Calculated properties

TlGaSSe [P6_3mc], +2.4% biaxial strain in the (0001) plane by rVV10 => lowest q = 0 optical phonon frequency ν_opt (minus sign if imaginary) 16.47 cm^-1
C3IN [P2_1/m], at 1.5 GPa by DFT (LDA) => lowest q = 0 optical phonon frequency ν_opt (minus sign if imaginary) 43.71 cm^-1
ZrAg5O3 [P31m] by AM05 => lowest q = 0 optical phonon frequency ν_opt (minus sign if imaginary) 56.74 cm^-1
PdAs2 [C2/c] by DFT (LDA) => lowest q = 0 optical phonon frequency ν_opt (minus sign if imaginary) 67.79 cm^-1
NbPd2Cu [P4/mmm] by DFT-r2SCAN => lowest q = 0 optical phonon frequency ν_opt (minus sign if imaginary) 104.5 cm^-1
Rb4HCl3 [Cmmm], at 2 GPa by DFT-PBEsol => lowest q = 0 optical phonon frequency ν_opt (minus sign if imaginary) 35.29 cm^-1, mean high-frequency relative permittivity 2.609, directionally averaged long-wavelength refractive index 1.615
ZrMo5 [P4/mmm] by DFT-r2SCAN => lowest q = 0 optical phonon frequency ν_opt (minus sign if imaginary) 90.63 cm^-1
Zr3S2Se4 [R3], +2% uniaxial strain along [0001] by PET-OMat-S+D3(BJ) (machine-learned potential) => lowest q = 0 optical phonon frequency ν_opt (minus sign if imaginary) 69.23 cm^-1
TaSiGe [P3_212] by DFT-PBEsol => lowest q = 0 optical phonon frequency ν_opt (minus sign if imaginary) 90.91 cm^-1
Nb5Ni [Cmmm], +2% biaxial strain in the (001) plane, other dimensions held by MACE-MPA-0 (machine-learned potential) => lowest q = 0 optical phonon frequency ν_opt (minus sign if imaginary) 79.68 cm^-1
Ni2AgGe [P4/mmm] by DFT-PBEsol => lowest q = 0 optical phonon frequency ν_opt (minus sign if imaginary) 40.62 cm^-1
CaYIrRh3 [R3m], +1.2% shear strain between [0001] and [1-100] by DFT-PBEsol => lowest q = 0 optical phonon frequency ν_opt (minus sign if imaginary) 84.70 cm^-1
Li3AuCl4 [R3m] by DFT-HSE06 => lowest q = 0 optical phonon frequency ν_opt (minus sign if imaginary) -57.27 cm^-1
LaAu2Sn2 [I4/mmm] by DFT-HSE06 => lowest q = 0 optical phonon frequency ν_opt (minus sign if imaginary) -36.80 cm^-1
CuAl5 [I4/mcm] by DFT-PBEsol => lowest q = 0 optical phonon frequency ν_opt (minus sign if imaginary) 102.8 cm^-1, phonon-limited in-plane resistivity ρab at 300 K 11.47 micro-ohm cm, ρc (phonon-limited, 300 K) 8.757 micro-ohm cm, electron-phonon coupling parameter 0.403, electron MFP at 300 K 10.99 nm
Y2GeS [I-42d], on the lattice of In2GeS by PET-MAD-S 1.6 (machine-learned potential) => lowest q = 0 optical phonon frequency ν_opt (minus sign if imaginary) -58.66 cm^-1
ordered Mg0.8Zn0.2Se [R3m] by DFT-PBEsol => lowest q = 0 optical phonon frequency ν_opt (minus sign if imaginary) 30.85 cm^-1, mean high-frequency relative permittivity 5.250, directionally averaged long-wavelength refractive index 2.291
CsIBr6 [R-3m], on the lattice of CsICl6 by DFT-r2SCAN => lowest q = 0 optical phonon frequency ν_opt (minus sign if imaginary) -33.38 cm^-1, mean high-frequency relative permittivity 7.811, directionally averaged long-wavelength refractive index 2.795
ScTiZr6Cu4 [I4mm] by DFT-r2SCAN => lowest q = 0 optical phonon frequency ν_opt (minus sign if imaginary) 70.40 cm^-1
ordered InSn0.5Ge0.5Te2 [P2/m] by DFT-HSE06 => lowest q = 0 optical phonon frequency ν_opt (minus sign if imaginary) 24.07 cm^-1
MgScNS [P4/mmm] by DFT (LDA) => lowest q = 0 optical phonon frequency ν_opt (minus sign if imaginary) -197.8 cm^-1
Sr2Cu2GaGe3 [Amm2] by PET-OMAD-S (machine-learned potential) => lowest q = 0 optical phonon frequency ν_opt (minus sign if imaginary) 47.76 cm^-1
SnPb5Se6 [P-31m] by GFN1-xTB (tight binding) => lowest q = 0 optical phonon frequency ν_opt (minus sign if imaginary) -31.04 cm^-1
PbCdSn2Sb4 [I-4], +0.8% biaxial strain in the (001) plane by DFT-r2SCAN => lowest q = 0 optical phonon frequency ν_opt (minus sign if imaginary) 22.99 cm^-1